Computed values

r2SCAN+D3(BJ)-ATM run on CaI6Sr2 (P-62m) (remark: doubtful: the cell and its end members may not have kept one structure) finished: ΔH_mix relative to SrI2 (P-62m) and CaI2 (P-62m) = -9.398 meV/atom